Calculated properties

compound & symmetry & functional & result \\
\hline
orthorhombic C$_6$H$_8$Cl$_2$F$_3$N$_3$ & Cmcm & r²SCAN+rVV10 & average QTAIM charge of C 0.54 e; average QTAIM charge of H 0.49 e; average QTAIM charge of N -1.22 e; average QTAIM charge of Cl -0.75 e; average QTAIM charge of F -0.67 e \\
Sr3La3YTe8 & R-3m & r²SCAN+rVV10 & average QTAIM charge of Sr 1.44 e; average QTAIM charge of La 1.64 e; average QTAIM charge of Y 1.84 e; average QTAIM charge of Te -1.38 e \\
orthorhombic Ga$_3$RuV$_{12}$ & Pmmm & DFT (r2SCAN) & average QTAIM charge of V 0.46 e; average QTAIM charge of Ru -1.99 e; average QTAIM charge of Ga -1.17 e \\
triclinic TiOSCl$_6$ & P$\bar{1}$ & r²SCAN+U+rVV10 & average QTAIM charge of Ti 2.14 e; average QTAIM charge of O -1.30 e; average QTAIM charge of S 1.72 e; average QTAIM charge of Cl -0.43 e \\
tetragonal AlIr$_5$La$_2$B$_2$ & P4/mbm & DFT (r2SCAN) & average QTAIM charge of La 1.49 e; average QTAIM charge of Ir -0.94 e; average QTAIM charge of Al 1.76 e; average QTAIM charge of B -0.01 e \\
Y2Ru5B4 & Fmmm & DFT (r2SCAN) & average QTAIM charge of Y 1.76 e; average QTAIM charge of Ru -0.46 e; average QTAIM charge of B -0.31 e \\
orthorhombic CdKCl$_3$ & Pnma & r²SCAN+rVV10 & average QTAIM charge of K 0.86 e; average QTAIM charge of Cd 1.21 e; average QTAIM charge of Cl -0.69 e \\
monoclinic PdNi$_3$ZrHf$_2$As$_4$ & Pm & DFT (r2SCAN) & average QTAIM charge of Hf 1.69 e; average QTAIM charge of Zr 1.63 e; average QTAIM charge of Ni -0.20 e; average QTAIM charge of Pd -0.59 e; average QTAIM charge of As -0.95 e \\
orthorhombic Zn$_2$Pd$_3$Ba$_3$ & Cmcm & DFT (r2SCAN) & average QTAIM charge of Ba 1.14 e; average QTAIM charge of Pd -1.10 e; average QTAIM charge of Zn -0.06 e \\
monoclinic Ir$_2$RhNi$_2$ & C2/m & DFT (r2SCAN) & average QTAIM charge of Ni 0.24 e; average QTAIM charge of Rh -0.01 e; average QTAIM charge of Ir -0.23 e \\
tetragonal C$_8$H$_{24}$O$_4$P$_2$S & P4$_2$/nmc & r²SCAN+rVV10 & average QTAIM charge of C -0.78 e; average QTAIM charge of H 0.09 e; average QTAIM charge of P 2.86 e; average QTAIM charge of O -1.44 e; average QTAIM charge of S 4.00 e \\
tetragonal In$_2$MgGeN$_4$ & I$\bar{4}$2m & DFT (r2SCAN) & average QTAIM charge of Mg 1.70 e; average QTAIM charge of In 1.52 e; average QTAIM charge of Ge 2.04 e; average QTAIM charge of N -1.70 e \\
C14H15NO2S2 & P21 & r²SCAN+rVV10 & average QTAIM charge of C -0.07 e; average QTAIM charge of H 0.08 e; average QTAIM charge of O -1.37 e; average QTAIM charge of N -1.62 e; average QTAIM charge of S 2.07 e \\
Rb4AuHBr2 & P2/m & r²SCAN+rVV10 & average QTAIM charge of Rb 0.81 e; average QTAIM charge of Au -0.79 e; average QTAIM charge of H -0.79 e; average QTAIM charge of Br -0.83 e \\
monoclinic InHg$_2$Se & C2/m & r²SCAN+rVV10 & average QTAIM charge of Hg -0.03 e; average QTAIM charge of In 0.87 e; average QTAIM charge of Se -0.81 e \\
CdI2-type SiS$_2$ & - & r²SCAN+rVV10 & average QTAIM charge of Si 2.55 e; average QTAIM charge of S -1.28 e \\
TlPmSiS4 & P21/m & r²SCAN+rVV10 & average QTAIM charge of Tl 0.70 e; average QTAIM charge of Pm 1.98 e; average QTAIM charge of Si 2.70 e; average QTAIM charge of S -1.35 e \\
monoclinic C$_5$H$_2$N$_2$O$_6$U & C2/c & r²SCAN+rVV10 & average QTAIM charge of U 3.12 e; average QTAIM charge of C 1.12 e; average QTAIM charge of O -1.13 e; average QTAIM charge of N -1.32 e; average QTAIM charge of H 0.37 e \\
orthorhombic RuNi$_3$V$_2$ & Cmmm & DFT (r2SCAN) & average QTAIM charge of V 1.01 e; average QTAIM charge of Ni -0.48 e; average QTAIM charge of Ru -0.60 e \\
tetragonal BiSn$_2$In & P4/mmm & r²SCAN+rVV10 & average QTAIM charge of In 0.11 e; average QTAIM charge of Sn -0.01 e; average QTAIM charge of Bi -0.10 e \\
monoclinic Rh$_4$Ge$_3$P & Pm & DFT (r2SCAN) & average QTAIM charge of Rh -0.31 e; average QTAIM charge of Ge 0.43 e; average QTAIM charge of P -0.04 e \\
monoclinic AgTeS$_2$O$_8$ & C2/m & r²SCAN+rVV10 & average QTAIM charge of Ag 0.81 e; average QTAIM charge of Te 1.96 e; average QTAIM charge of S 4.01 e; average QTAIM charge of O -1.35 e \\
trigonal Mg$_2$CeP$_2$ & P$\bar{3}$m1 & DFT (r2SCAN) & average QTAIM charge of Ce 1.50 e; average QTAIM charge of Mg 1.60 e; average QTAIM charge of P -2.35 e \\
rhombohedral K$_4$Rb$_3$CsBr$_8$ & R$\bar{3}$m & r²SCAN+rVV10 & average QTAIM charge of Cs 0.82 e; average QTAIM charge of Rb 0.84 e; average QTAIM charge of K 0.84 e; average QTAIM charge of Br -0.84 e \\
monoclinic AgNaKP & P2$_1$/m & r²SCAN+rVV10 & average QTAIM charge of K 0.73 e; average QTAIM charge of Na 0.82 e; average QTAIM charge of Ag -0.22 e; average QTAIM charge of P -1.33 e \\
tetragonal Pt$_4$PdNi & P4/mmm & DFT (r2SCAN) & average QTAIM charge of Ni 0.49 e; average QTAIM charge of Pd 0.14 e; average QTAIM charge of Pt -0.16 e \\
monoclinic Pt$_3$Pd$_4$Mn$_2$ & C2/m & DFT (r2SCAN) & average QTAIM charge of Mn 1.04 e; average QTAIM charge of Pd -0.17 e; average QTAIM charge of Pt -0.46 e \\
cubic Ir$_3$Rh & Pm$\bar{3}$m & DFT (r2SCAN) & average QTAIM charge of Rh 0.16 e; average QTAIM charge of Ir -0.05 e \\
hexagonal SnGa$_2$Au$_2$ & P6$_3$/mmc & DFT (r2SCAN) & average QTAIM charge of Au -0.96 e; average QTAIM charge of Ga 0.60 e; average QTAIM charge of Sn 0.71 e \\
orthorhombic GaAu$_2$Mg$_8$ & Immm & DFT (r2SCAN) & average QTAIM charge of Mg 1.46 e; average QTAIM charge of Au -4.15 e; average QTAIM charge of Ga -3.35 e \\
O3-FeLiO$_2$ & - & r²SCAN+U & average QTAIM charge of Li 0.90 e; average QTAIM charge of Fe 1.87 e; average QTAIM charge of O -1.39 e \\
cubic Ag$_3$SrO$_4$ & Pm$\bar{3}$n & DFT (r2SCAN) & average QTAIM charge of Ag 0.84 e; average QTAIM charge of Sr 1.61 e; average QTAIM charge of O -1.03 e \\